HSE06 predicts that MgPb2Sn3Te6 [C2/m] has a calculated widest band gap in the vicinity of the Fermi level of 0.743 eV and a calculated E_gap (HOMO-LUMO) of 0.743 eV.
r²SCAN with spin–orbit coupling predicts that p-type carriers in CrB-type strontium monogermanide (remark: The undoped crystal's own electrons and holes change the coefficient by 10 μV/K or more up to 10²¹ per cm³ at 300 K, up to 10²¹ at 600 K and up to 10²¹ at 900 K, and the second set's often at heavier doping and lower temperature too. Those values, of which some even have their sign reversed, hang on the overlap, and on giving electrons and holes the same relaxation time. r2SCAN can close a real gap) has a Seebeck coefficient S at T = 900 K and doping concentration 1e+18 cm⁻³ of -16 μV/K, a Seebeck coefficient S at T = 900 K and doping concentration 1e+19 cm⁻³ of -16 μV/K, a Seebeck coefficient S at T = 900 K and doping concentration 1e+20 cm⁻³ of -16 μV/K and a Seebeck coefficient S at T = 900 K and doping concentration 1e+21 cm⁻³ of -13 μV/K.
r²SCAN+rVV10 predicts that the 121Sb Mössbauer spectrum of Sc2ZrSb3 [I4/mmm] has a mean IS (vs. InSb) of 1.46 mm/s.
PBEsol gives a Co2CuAl3(101) slab [P4/mmm] (5.4 Å thick layer) a calculated energy band gap of 0.00 eV.
r²SCAN gives CsC2N5 [C2/c] an ε∞ of 2.50, a lattice contribution to the static dielectric constant of 2.09, a refractive index n of 1.58, a birefringence Δn of 0.312, a below-bandgap Fresnel reflectance of 0.051 and a clamped-ion polarisability of 11.0 Å³ per formula unit.
r²SCAN with spin–orbit coupling predicts that conduction electrons in IrAsS [Pca21] has a peak τ-scaled power factor σS²/τ at room temperature of 3.2 ×10¹⁰ W/(m K² s), a peak τ-scaled power factor σS²/τ at 600 K of 8.1 ×10¹⁰ W/(m K² s) and a peak τ-scaled power factor σS²/τ at 900 K of 23 ×10¹⁰ W/(m K² s).
r²SCAN gives ordered Hf0.5Zr0.5Rh [Cmcm] an interband part of Im ε(ω) at a photon energy of 3 eV of 13 and an interband part of Im ε(ω) at a photon energy of 5 eV of 14.
r²SCAN+rVV10 gives Mg3BN3 (magnesium boron nitride) [P63/mmc] a bulk modulus B0 of 110 GPa.
HSE06 gives the (010) surface plane of Gd2Si2O7 (gadolinium pyrosilicate) [P21/c] (outermost layer O (out of GdO), subsurface a half layer of O, a half layer of O, Si, O, Gd (out of GdO) and GdSiO, from the bulk band edges) a surface IP of 8.70 eV.
r²SCAN gives YPd4In8 [I4/mmm] a 4d orbital population per Y atom (occupied states) of 2.1, an occupied Y 4d band centre relative to EF of -2.09 eV, a 4d orbital population per Pd atom (occupied states) of 9.3, an occupied Pd 4d band centre relative to EF of -3.35 eV, a 5s orbital population per In atom (occupied states) of 1.0 and an occupied In 5s band centre relative to EF of -6.21 eV.
r²SCAN+rVV10 shifted to the HSE06 gap predicts that Cs2CaMgBi2 [P-4m2] has a refractive index for 589 nm light polarised normal to the c axis of 3.54 and an index of refraction for c-polarized light (589 nm) of 3.36.
DD-r²SCANH with spin-orbit coupling gives RbZnScTe3 [Cmcm] a calculated energy band gap of 1.75 eV.
r²SCAN gives La3Al5S12 [Ia-3d] an electron effective mass m* of 0.66 m₀.
r²SCAN predicts that RhTe (rhodium monotelluride) [P4/nmm] has an intermediate-to-maximum principal plasma frequency ratio of 1, an integrated solar absorptance A_sol of an optically flat surface of 47 %, a −ε1/ε2 at 1064 nm of 0.00, a reflectance (1064 nm) of 55 % and an absolute reflectance anisotropy between polarizations at 1064 nm of 4 points.
r²SCAN+U predicts that FeAlF6 [P-31c] has a Vzz(F) of 11.1 ×10²¹ V/m² and an electric field gradient asymmetry η at the fluorine nucleus of 0.30.
r²SCAN predicts that BaAg4Ge2 [Cmmm] has a calculated energy band gap of 0.00 eV.
r²SCAN+rVV10 predicts that C5H9LuN2O8 [C2221] has an electron effective mass along [001] of 2.7 m₀, an electron mass parallel to the a-axis of 8.1 m₀ and an electron m* (∥ b) of 28 m₀.
r²SCAN gives a neutral Te vacancy in CuNbTe2 [P21/m] (site 2e at 0.99 0.25 0.71, Te-rich) (remark: ends as Cu on Te's site beside a vacancy of Cu) an E_f of 2.87 eV.
r²SCAN predicts that the (110) surface of Al2CS [I-42d] (ending in Al over CS, from the bulk band edges) has a surface IP of 5.95 eV.
PBEsol predicts that La4N2Te3 [C2/c] (on the lattice of La4N2Se3) has a calculated energy band gap of 0.91 eV.
r²SCAN predicts that Nd3Cu4Ge4 [Immm] has a Bader partial charge averaged over Nd sites of 1.50 e, a Bader partial charge averaged over Cu sites of -0.21 e and a Bader partial charge averaged over Ge sites of -0.91 e.
r²SCAN predicts that AlCr2S4 [Fd-3m] has an unscreened Drude plasma energy of 2.58 eV, a lowest-energy plasmon of 1.28 eV, an above-plasmon transparency window width of 0.50 eV, a percentage of solar radiation absorbed by an opaque slab of 67 %, a daylight transmittance of a 10 nm film of 68 % and an average interband contribution to Im(ε) in the 800–2500 nm range of 5.3.
r²SCAN+U predicts that CuFeP2O7 [P1] has a shear modulus μ of 46.6 GPa, an E of 123 GPa, a Poisson ratio (ν) of 0.32, a crystallographic density Dx of 4.04 g/cm3, a hydrostatic bulk modulus of 98.5 GPa and a universal anisotropy index A^U of 1.8.
r²SCAN+rVV10 shifted to the HSE06 gap predicts that K2TiI2Cl4 [I4/mmm] has a calculated onset–gap separation (E_onset − E_gap) of 0.02 eV, a lowest photon energy with direct absorption coefficient α_dir ≥ 10 μm⁻¹ of 2.68 eV, an absorption coefficient at 589 nm from direct transitions of 0.00 per μm and a limiting efficiency of a 0.5-micrometre-thick solar cell based on the direct absorption spectrum of 12.6 %.
r²SCAN with HSE06 band edges gives interstitial H in Sr2CaBN3 [P4/mmm] (in the growth that favours it most) (remark: further charges may be stable) an energy of formation for net charge +1 with the electron chemical potential at the VBM of -0.87 eV and an energy of formation for net charge -1 with the electron chemical potential at the VBM of 2.42 eV.
r²SCAN gives Pd6PtAg2 [C2/m] a plasma energy ħω_p of 4.52 eV, an rms band velocity at the Fermi level of 3.23 ×10⁵ m/s, a ρ0λ product of 10.3 ×10⁻¹⁶ Ω m², a plasma frequency along the direction where it is lowest of 4.22 eV, a largest intraband plasma frequency of 4.80 eV and a best-axis ρλ of 9.51 ×10⁻¹⁶ Ω m².
r²SCAN+rVV10 gives SiBr2 (silicon dibromide) [C2/c] a 3p orbital population per Si atom (occupied states) of 2.4, a 4p orbital population per Br atom (occupied states) of 5.3 and a bromine 4p band centre (filled states only, valence band top at zero) of -2.39 eV.
r²SCAN+rVV10 gives Tl3MnAl2Te6 [C2/m] a worst-axis ρ0λ of 55.6 ×10⁻¹⁶ Ω m² and a transport spin polarisation of 32 %.
MS1 gives LaAg3Ga [I4mm] a calculated energy band gap of 0.00 eV.
r²SCAN with HSE06 band edges gives the H_i defect in BaLa2In2O7 [P42/mnm] (at the allowed chemical potentials that minimize its formation energy) an energy of formation for net charge +1 with the electron chemical potential at the VBM of -1.54 eV and an energy of formation for net charge -1 with the electron chemical potential at the VBM of 3.95 eV.
r²SCAN predicts that the In2AsP(110)/HfNi2Ga interface has an interface energy per unit area of 0.42 J/m².
r²SCAN gives NiPdSi2 [Pmc21] a formation enthalpy of -0.48 eV atom⁻¹.